Simulation summary

[DFT (r2SCAN)] orthorhombic TlAc3O6 (No. 36): theoretical band gap = 1.96 eV
[hybrid DFT (HSE06)] a-SrTiO (atomic ratio Sr:Ti:O = 20:20:60), C_i, site average (remark: this method failed its lab check; a learned potential made the glass; only 3 of 6 sites gave a value): effective correlation energy U (charge +3) = -1.79 eV, effective correlation energy U (charge +2) = 2.10 eV
[RPA] ReSi (P213), on the r2SCAN structure: energy of formation = -0.24 eV/atom; vs measured: formation enthalpy = -42.6 kJ/mol (298 K)
[HSE06 + spin-orbit coupling] BaCa2V2O8 (R-3), electrons (remark: The electrons are so heavy that they may hop rather than move in bands, which the calculation assumes): Seebeck coefficient at 900 K (doping 1e+18 per cm³) = -857 μV/K, Seebeck coefficient at 900 K (doping 1e+19 per cm³) = -658 μV/K, Seebeck coefficient at 900 K (doping 1e+20 per cm³) = -460 μV/K, Seebeck coefficient at 900 K (doping 1e+21 per cm³) = -262 μV/K